First-principles data

Calculations on the (0001) surface of Tl₂PbCr₂O₈ (R3̄m) with band alignment (HSE06, as a correction to r2SCAN+rVV10) (remark: the crystal distorts in a learned potential) yield a limiting barrier from GaAs by HSE06 of 0.50 eV, a barrier for holes from GaAs by HSE06 at the most stable face of 0.99 eV and a barrier for electrons from GaAs by HSE06 at the most stable face of 0.50 eV.